Simulation summary

| crystal | symmetry | functional | remark | result |
|---|---|---|---|---|
| amorphous Ti-doped HfO2 (15 cation % Ti) | - | r²SCAN+rVV10 | a learned potential made the glass | harmonic lattice specific heat CV at 100 K 0.121 J/(g K); harmonic lattice specific heat CV at 150 K 0.183 J/(g K); harmonic lattice specific heat CV at 200 K 0.231 J/(g K); harmonic lattice specific heat CV at 250 K 0.268 J/(g K); harmonic lattice specific heat CV at 300 K 0.295 J/(g K); harmonic lattice specific heat CV at 400 K 0.330 J/(g K) |
| CaHfIr | #129 | GGA-PBEsol | - | theoretical Eg 0.00 eV |
| CaRhZn2Ga | Imm2 | r²SCAN | - | PDOS(EF) of calcium 3d orbitals per eV per atom of Ca 0.48; PDOS(EF) of rhodium 4d orbitals per eV per atom of Rh 0.64; PDOS(EF) of zinc 3d orbitals per eV per atom of Zn 0.016; PDOS(EF) of gallium 4s orbitals per eV per atom of Ga 0.044; PDOS(EF) of gallium 4p orbitals per eV per atom of Ga 0.60 |
| Ag2(NH3)4SO4 | #114 | HSE | - | theoretical Eg 4.24 eV |
| Sc5Ge2Bi2 | #64 | r²SCAN | - | imaginary part of the interband dielectric function at 0.5 eV 24; imaginary part of the interband dielectric function at 0.75 eV 22; imaginary part of the interband dielectric function at 1 eV 22; imaginary part of the interband dielectric function at 1.25 eV 21; imaginary part of the interband dielectric function at 1.5 eV 20; imaginary part of the interband dielectric function at 2 eV 16 |
| Ba2V2OSe2F2 | I4/mmm | r²SCAN | - | magnetization M 0.00 μB/atom |
| Na3Ce2PuS6 | #12 | r²SCAN shifted to the HSE06 gap | - | E_onset (direct absorption, α = 1/μm) 2.82 eV; theoretical blueshift of the absorption onset from the bandgap 0.00 eV; E_onset (direct absorption, α = 10/μm) 4.60 eV; direct optical absorption coefficient α at λ = 589 nm 0.00 per μm; theoretical maximum power conversion efficiency of a 0.5 μm thick solar cell from direct absorption 4.0 % |
| MgNi3C | Pm-3m | r²SCAN+D4 | - | formation enthalpy -0.10 eV per atom |